We ran SCAN on Sc<sub>3</sub>RuGa<sub>2</sub>Al<sub>3</sub> in No. 189 and found that its average DOS within approximately ±0.2 eV of the Fermi level is 0.493 states/eV per atom.
When MgSc<sub>2</sub>C<sub>2</sub> in No. 164 is calculated with DFT (r2SCAN), the average DOS within approximately ±0.2 eV of the Fermi level is 0.045 states/eV per atom.
When Sc<sub>2</sub>TaC<sub>2</sub> in No. 15 (-1% biaxial strain in the (001) plane) is calculated with HISS+SOC, the average DOS within approximately ±0.2 eV of the Fermi level is 0.240 states/eV per atom, the elastic strain energy is 3.393 meV/atom and the average in-plane stress (σ<sub>xx</sub> + σ<sub>yy</sub>)/2 (tensile > 0) is -3.861 GPa.
When InMnP in P4/nmm is calculated with SOGGA, the average DOS within approximately ±0.2 eV of the Fermi level is 0.860 states/eV per atom.
We ran hybrid DFT (HSE06) on Ta2Li in P21/m and found that its average DOS within approximately ±0.2 eV of the Fermi level is 0.816 states/eV per atom.
We ran TM on PtGe in No. 194 (remark: doubtful: the cell isn't fully relaxed) and found that its average DOS within approximately ±0.2 eV of the Fermi level is 0.418 states/eV per atom and its mean Fermi speed is 8.667 10⁵ m/s.
When Rb<sub>2</sub>CuNiCl<sub>6</sub> in No. 164 is calculated with DFT-LDA, the average DOS within approximately ±0.2 eV of the Fermi level is 0.489 states/eV per atom, the spin polarization around the Fermi energy is 59.94 % and the largest atomic spin magnetic moment is 1.061 Bohr magnetons.
When PrRhSi in No. 129 is calculated with LDA+SOC (remark: 4f moments left out), the average DOS within approximately ±0.2 eV of the Fermi level is 0.891 states/eV per atom and the largest atomic spin magnetic moment is 0.000 Bohr magnetons.
We ran DFT (PBEsol) on YNiInSi<sub>2</sub> in No. 119 and found that its average DOS within approximately ±0.2 eV of the Fermi level is 0.405 states/eV per atom, its G<sub>H</sub> is 27.82 GPa, its VRH-averaged elastic modulus E is 76.97 GPa, its single-crystal elastic constant C11 is 168.1 GPa, its single-crystal elastic constant C12 is 82.38 GPa and its single-crystal elastic constant C13 is 78.85 GPa.
When AlSbSe<sub>2</sub>Te in No. 156 is calculated with rev-vdW-DF2, the average DOS within approximately ±0.2 eV of the Fermi level is 0.048 states/eV per atom, the G<sub>H</sub> is 18.44 GPa, the VRH-averaged elastic modulus E is 47.38 GPa, the single-crystal elastic constant C11 is 81.14 GPa, the single-crystal elastic constant C12 is 29.65 GPa and the single-crystal elastic constant C13 is 16.61 GPa.
When Sc<sub>3</sub>ZnO in No. 221 is calculated with DFT-LDA, the average DOS within approximately ±0.2 eV of the Fermi level is 0.399 states/eV per atom.
We ran BEEF-vdW on RhNiAgIn<sub>3</sub> in No. 38 and found that its average DOS within approximately ±0.2 eV of the Fermi level is 0.473 states/eV per atom.
When MgRhPtAu in No. 47 is calculated with SCAN+rVV10, the average DOS within approximately ±0.2 eV of the Fermi level is 0.880 states/eV per atom and the mean Fermi speed is 4.194 10⁵ m/s.
When HfSnS<sub>3</sub>Te in No. 156 is calculated with r²SCAN+rVV10, the average DOS within approximately ±0.2 eV of the Fermi level is 0.218 states/eV per atom.
When the (101) surface of Zr4CuAs in P4/mcc (8.3 Å film) is calculated with DFT-LDA, the average DOS within approximately ±0.2 eV of the Fermi level is 1.110 states/eV per atom.
When Pu2Rh2In in P4/mbm (+2.4% uniaxial strain along [100]) is calculated with DFT-LDA, the average DOS within approximately ±0.2 eV of the Fermi level is 2.873 states/eV per atom, the spin polarization around the Fermi energy is 79.33 % and the largest atomic spin magnetic moment is 4.812 Bohr magnetons.
When a (100) slab of SrMgZnGe<sub>2</sub> in No. 119 (10.9 Å film) is calculated with AM05, the average DOS within approximately ±0.2 eV of the Fermi level is 0.380 states/eV per atom.
When BaLaGe2 in Cmcm is calculated with hybrid DFT (HSE06), the average DOS within approximately ±0.2 eV of the Fermi level is 0.548 states/eV per atom.
We ran DFT (PBEsol) on Ru<sub>2</sub>GaAl in No. 225 and found that its average DOS within approximately ±0.2 eV of the Fermi level is 0.824 states/eV per atom, its mean Fermi speed is 5.071 10⁵ m/s, its G<sub>H</sub> is 111.1 GPa, its VRH-averaged elastic modulus E is 286.4 GPa, its single-crystal elastic constant C11 is 336.4 GPa and its single-crystal elastic constant C12 is 171.0 GPa.
When Na5Ga2 in R-3m is calculated with DFT-LDA, the average DOS within approximately ±0.2 eV of the Fermi level is 0.459 states/eV per atom.
We ran MS-B86bl on Mn<sub>5</sub>Ga in No. 65 (remark: doubtful) and found that its average DOS within approximately ±0.2 eV of the Fermi level is 0.902 states/eV per atom, its spin polarization around the Fermi energy is 13.42 % and its largest atomic spin magnetic moment is 2.903 Bohr magnetons.
We ran SG4 on Sc4AuAg2Cd in R-3m (+2% uniaxial strain along [0001]) and found that its average DOS within approximately ±0.2 eV of the Fermi level is 0.887 states/eV per atom.
We ran hybrid DFT (HSE06) on Sc<sub>4</sub>PAsBi<sub>2</sub> in No. 10 (-1% biaxial strain in the (010) plane) and found that its average DOS within approximately ±0.2 eV of the Fermi level is 0.155 states/eV per atom.
When RhPdP in P4/nmm is calculated with DFT (r2SCAN), the average DOS within approximately ±0.2 eV of the Fermi level is 0.166 states/eV per atom, the G<sub>H</sub> is 60.30 GPa, the VRH-averaged elastic modulus E is 162.6 GPa, the single-crystal elastic constant C11 is 249.4 GPa, the single-crystal elastic constant C12 is 144.4 GPa and the single-crystal elastic constant C13 is 120.2 GPa.
We ran DFT (PBEsol) on Ti<sub>4</sub>Fe in No. 87 (-0.8% biaxial strain in the (001) plane) and found that its average DOS within approximately ±0.2 eV of the Fermi level is 1.305 states/eV per atom, its elastic strain energy is 1.557 meV/atom and its average in-plane stress (σ<sub>xx</sub> + σ<sub>yy</sub>)/2 (tensile > 0) is -2.037 GPa.
We ran HSEsol on Al in Im-3m (at 2.5 GPa) and found that its average DOS within approximately ±0.2 eV of the Fermi level is 0.349 states/eV per atom and its mean Fermi speed is 18.41 10⁵ m/s.
We ran WC on Ga<sub>2</sub>Mg<sub>5</sub>Bi in No. 139 (+1.6% biaxial strain in the (001) plane) and found that its average DOS within approximately ±0.2 eV of the Fermi level is 0.415 states/eV per atom.
When Au<sub>3</sub>Li in No. 221 (on the lattice of Au3Cu) is calculated with SCAN, the average DOS within approximately ±0.2 eV of the Fermi level is 0.299 states/eV per atom and the mean Fermi speed is 7.281 10⁵ m/s.
When BaPtSn<sub>3</sub> in No. 107 is calculated with AM05, the average DOS within approximately ±0.2 eV of the Fermi level is 0.329 states/eV per atom.
When CaLaGa<sub>4</sub> in No. 44 is calculated with DFT (PBEsol), the average DOS within approximately ±0.2 eV of the Fermi level is 0.509 states/eV per atom, the G<sub>H</sub> is 35.35 GPa, the VRH-averaged elastic modulus E is 89.15 GPa, the isotropic Poisson ratio (VRH) is 0.261, the longitudinal sound speed in the polycrystalline material is 4.299 km s⁻¹ and the isotropic aggregate V<sub>S</sub> is 2.445 km s⁻¹.
When TiFe<sub>2</sub>Ga in No. 225 is calculated with DFT (PBEsol), the average DOS within approximately ±0.2 eV of the Fermi level is 0.882 states/eV per atom, the mean Fermi speed is 1.973 10⁵ m/s, the spin polarization around the Fermi energy is -78.33 % and the largest atomic spin magnetic moment is 0.564 Bohr magnetons.
We ran DFT (r2SCAN) on eta-AuSn4 in Ccce (+3.6% uniaxial strain along [100]) and found that its average DOS within approximately ±0.2 eV of the Fermi level is 0.436 states/eV per atom and its uniaxial stress (tension positive) is 1.933 GPa.